Calculated properties

formula	space group	system	theory	remark	result
InP/In₀.₇₅Al₀.₂₅As₀.₅₆₂₅P₀.₄₃₇₅ heterojunction, (001) orientation, at the in-plane lattice constant of InP	-	-	HSE06 + SOC	-	CBO (second layer − the first layer) 0.076 eV; VBO (first layer − the second layer) -0.155 eV; calculated energy gap of the first layer 1.384 eV; calculated energy gap of the second layer 1.305 eV
tetragonal BaCdCl₄	No. 88	-	r2SCAN+rVV10	-	mass per unit volume 3.70 g/cc; decomposition energy ΔEd (compound minus competing phases) 34 meV atom⁻¹; cohesive energy 3.66 eV atom⁻¹
marcasite-type N₂Ru	-	-	mBEEF	-	V/N 8.9 Å³/atom
Ba3HfTi2O9	P-3m1	neutral Ba vacancy (site 2 of 2), 30-atom cell, from the pure elements	DFT-r2SCAN	doubtful: this method may have relaxed the cell to another structure than the given one	formation energy E_f 9.46 eV
rhombohedral CoCr₃Ti₂	No. 166	-	DFT-r2SCAN	-	unsigned quadrupole coupling constant (QCC) of Cr 7.41 MHz; max. NQR freq. (Cr) 3.80 MHz; principal component of the electric field gradient at the cobalt site -5.27 ×10²¹ V/m²; EFG asymmetry (Co) 0.70; unsigned quadrupole coupling constant (QCC) of Co 53.5 MHz; max. NQR freq. (Co) 10.9 MHz
rhombohedral BBr₂KO₃Zn₂	No. 155	-	DFT-r2SCAN	-	bulk modulus B 35 GPa
tetragonal O₆PaRhTi	No. 102	-	DFT-r2SCAN	-	unsigned quadrupole coupling constant (QCC) of Ti 11.3 MHz; max. NQR freq. (Ti) 2.22 MHz
YSc2In3Se6	C2/m	Sc vacancy	r2SCAN+rVV10 with HSE06 band edges	-	trap level Et − Ev (0/-) 0.00 eV; trap depth Ec − Et (0/-) 0.73 eV; trap level Et − Ev (-/2-) 0.01 eV; trap depth Ec − Et (-/2-) 0.72 eV; trap level Et − Ev (2-/3-) 0.02 eV; trap depth Ec − Et (2-/3-) 0.71 eV
tetragonal AsIn₄NPSb	No. 82	-	DFT-PBEsol	-	lowest q = 0 optical phonon frequency ν_opt (minus sign if imaginary) 51.18 cm-1
BaWO3F2	Pmmn	-	DFT-HSE06	-	calculated minimum direct energy gap 5.06 eV; calculated band gap including spin-orbit coupling 5.03 eV; mass per unit volume 6.55 g/cc; decomposition energy ΔEd (compound minus competing phases) 108 meV atom⁻¹
orthorhombic AgPS₄Zn	No. 33	conduction electrons	HSE06 + SOC	-	maximum power factor divided by relaxation time at 300 K 11 ×10¹⁰ W/(m K² s); maximum power factor divided by relaxation time at 600 K 27 ×10¹⁰ W/(m K² s); maximum power factor divided by relaxation time at 900 K 35 ×10¹⁰ W/(m K² s)
amorphous Ge₀.₆₃Nb₀.₂₉Ti₀.₀₈O₂.₁₄₅	-	-	r2SCAN+rVV10	a learned potential made the glass; the cells have voids; this method failed its lab check; its conductivities tend to be low	harmonic (Allen-Feldman) thermal conductivity at 600 K 0.719 W/(m·K)
tetragonal MnPd₂Zn	No. 123	-	DFT-r2SCAN	-	spontaneous magnetization 0.96 T; electron spin polarisation at εF -28 %
tetragonal Al₈Cr₄Gd	No. 139	-	DFT-r2SCAN	metallic, and in good metals electrons carry most of the heat	B/G 1.13; longitudinal speed of sound 6.81 km s⁻¹; vt 4.34 km s⁻¹; vm 4.77 km s⁻¹; Debye characteristic temperature 560 K; minimum lattice thermal conductivity 1.3 W/(m·K)
cinnabar-type HgSe	-	Re_Hg center, 1 in every 12 substituted	PET-OMat-S (machine-learned potential)	-	substitution energy 2.25 eV
monoclinic F₂SSn₂	No. 12	-	r2SCAN+rVV10	-	stiffness coefficient c44 12.2 GPa; stiffness coefficient c55 21.9 GPa; stiffness coefficient c66 12.9 GPa; stiffness coefficient c15 -8.9 GPa; stiffness coefficient c25 -2.2 GPa; stiffness coefficient c35 -3.7 GPa